DFT results

r2SCAN meta-GGA gives HfCu4Al8 [I4/mmm, No. 139] a shear modulus of 67.7 GPa, a Young's modulus of 172 GPa, a Poisson ratio of 0.27, a density of 5.76 g/cm³, a hydrostatic bulk modulus of 126 GPa and a universal anisotropy index of 0.15.
r²SCAN+rVV10 predicts that tetragonal magnesium germanium arsenide (100)/tetragonal cadmium germanium arsenide (100), fit 2 has a work of separation of 2.37 J/m² and a shortest distance across of 2.43 Å.
r2SCAN meta-GGA gives SnO(SeO3) [Ima2, No. 46] (temperature: 300 K) a cubic forces at classical thermal displacements percent of harmonic of 14.
r2SCAN meta-GGA gives Y3RhPt2Zn2Sn [Amm2, No. 38] a calculated band gap with spin-orbit coupling of 0.00 eV.